Calculations on Te on Zn's site in Cd3ZnTe4 (space group P-43m) (in the growth that favours it most) with r2SCAN+rVV10 with HSE06 band edges yield a formation energy with Fermi level at valence band top (charge +3) of 1.69 eV, a formation energy with Fermi level at valence band top (charge +2) of 0.91 eV, a formation energy with Fermi level at valence band top (charge +1) of 1.06 eV, a formation energy with Fermi level at valence band top (charge 0) of 1.49 eV, a formation energy with Fermi level at valence band top (charge -1) of 2.78 eV and a formation energy with Fermi level at valence band top (charge -2) of 4.26 eV.
Calculations on Na$_{2}$Tl$_{2}$OsO$_{6}$ (space group C2/m) with r2SCAN meta-GGA yield an electrons per atom (filled shells, O 2p) of 4.9 and a band centre from the valence band top (filled shells, O 2p) of -3.31 eV.
With r2SCAN+rVV10, we obtain for CoMn$_{2}$S$_{3}$ (space group Cm) a net moment of 0.00 μB/atom.
With r2SCAN+U, we obtain for Cs$_{2}$MgV$_{3}$F$_{12}$ (space group C2/m) an energy of formation of -3.32 eV/atom.
Calculations on B vacancy in Li3BO3 (space group P21/c) with r2SCAN with HSE06 band edges yield a transition level above valence band (+2/+1) of 0.35 eV, a transition level below conduction band (+2/+1) of 6.92 eV, a transition level above valence band (+1/0) of 2.12 eV, a transition level below conduction band (+1/0) of 5.15 eV, a transition level above valence band (0/-1) of 2.72 eV and a transition level below conduction band (0/-1) of 4.55 eV.
With r2SCAN meta-GGA, we obtain for Y$_{2}$Ag$_{3}$BiS$_{6}$ (space group C2/m) (remark: without LO-TO splitting) a top optical phonon of 276 cm-1.
With r2SCAN+rVV10, we obtain for C2H3N (space group Cmc21) a highest phonon frequency of 3108 cm-1, a highest longitudinal phonon frequency at gamma of 3107 cm-1, a mean phonon frequency of 1143 cm-1, a Debye temperature of the mean phonon frequency of 2194 K, a widest phonon gap of 829 cm-1 and a zero point energy of 212.7 meV/atom.
Calculations on Na$_{2}$CuAs (space group Cmcm) (under uniaxial strain of +1% in the [001] direction) with r2SCAN meta-GGA (remark: without LO-TO splitting) yield a top optical phonon of 295 cm-1.